Computed values

Pd2Ni2Ti3As4 in Pm was studied in r2SCAN, where its average Bader charge of Ti equals 1.47 e, its average Bader charge of Ni equals -0.18 e, its average Bader charge of Pd equals -0.45 e and its average Bader charge of As equals -0.79 e.
LaSeF in P6_3/mmc was studied in r2SCAN, where its average Bader charge of La equals 2.08 e, its average Bader charge of Se equals -1.25 e and its average Bader charge of F equals -0.83 e.
Within r2SCAN, Al3Pt5 in Pbam is found to have an average Bader charge of Pt of -1.31 e and an average Bader charge of Al of 2.19 e.
Within r2SCAN+rVV10, NbKOBr2Cl2 in C2 is found to have an average Bader charge of K of 0.85 e, an average Bader charge of Nb of 2.51 e, an average Bader charge of O of -1.05 e, an average Bader charge of Br of -0.53 e and an average Bader charge of Cl of -0.62 e.
Ba3Si4P6 in P2_1/m was studied in r2SCAN, where its average Bader charge of Ba equals 1.40 e, its average Bader charge of Si equals 1.50 e and its average Bader charge of P equals -1.70 e.
C2H8MnN10 in P21 was studied in r2SCAN+rVV10, where its average Bader charge of Mn equals 1.57 e, its average Bader charge of C equals 0.25 e, its average Bader charge of N equals -0.35 e and its average Bader charge of H equals 0.18 e.
Y3Mg3RhPtCu in P-6 was studied in r2SCAN, where its average Bader charge of Y equals 1.58 e, its average Bader charge of Mg equals 1.34 e, its average Bader charge of Rh equals -2.89 e, its average Bader charge of Pt equals -2.84 e and its average Bader charge of Cu equals -3.02 e.
AgEuAs in P6_3/mmc was studied in r2SCAN, where its average Bader charge of Eu equals 1.38 e, its average Bader charge of Ag equals -0.25 e and its average Bader charge of As equals -1.12 e.
Within r2SCAN, CoLa2Ca2 in P4/mmm is found to have an average Bader charge of Ca of 0.76 e, an average Bader charge of La of 0.26 e and an average Bader charge of Co of -2.06 e.
Within r2SCAN, Yb4Al6PoO12 in I-43m is found to have an average Bader charge of Yb of 1.61 e, an average Bader charge of Al of 2.57 e, an average Bader charge of Po of -1.42 e and an average Bader charge of O of -1.70 e.
Within r2SCAN+rVV10, C18H13F3INO2 in P-1 is found to have an average Bader charge of C of 0.26 e, an average Bader charge of H of 0.06 e, an average Bader charge of O of -1.16 e, an average Bader charge of N of -1.27 e, an average Bader charge of I of 0.17 e and an average Bader charge of F of -0.69 e.
Zn7Cu5Mg in Imm2 was studied in r2SCAN, where its average Bader charge of Mg equals 1.61 e, its average Bader charge of Cu equals -0.30 e and its average Bader charge of Zn equals -0.01 e.